Simulation summary

[r2SCAN] Be3Ta2N4 in P-6m2: unit cell volume (Z = 1) = 77.04 Å³, volume per atom = 8.560 Å³
[PBE+D4] KAg3Cl4 in Pm-3m: volume of the conventional unit cell = 186.6 Å³, number of atoms in the cell = 8
[LDA] KNa2BN2 in I4/mmm: conventional cell volume (12 atoms) = 172.9 Å³, volume per atom = 14.41 Å³
[r2SCAN] TiMnGe in P-62m: cell volume V (9 atoms) = 137.2 Å³, volume per atom = 15.25 Å³
[RPBE] CsCl-type RuAl: unit cell volume = 27.60 Å³, number of atoms in the cell = 2
[BEEF-vdW] TiTaSi4 in F222: unit cell volume (Z = 4) = 343.7 Å³
[r2SCAN] CaTe2O5 in C2/c: unit cell volume = 526.6 Å³, number of formula units Z = 4
[PET-OMat-S (machine-learned potential)] Nb5VCoCu in Pmm2: cell volume = 128.5 Å³, number of formula units Z = 1
[r2SCAN] YNp5P6 in C2/m: unit cell volume (Z = 2) = 571.9 Å³
[HSE06] BaAl2TiO6 in R-3: cell volume (hexagonal axes, 30 atoms) = 401.5 Å³
[PBEsol] Ni12Si3Sb in Im-3m: volume of the unit cell (Z = 2) = 348.5 Å³, volume per atom = 10.89 Å³
[PET-OMat-S (machine-learned potential)] CSi2 in P-3m1: volume of the conventional unit cell = 77.33 Å³, number of atoms in the cell = 6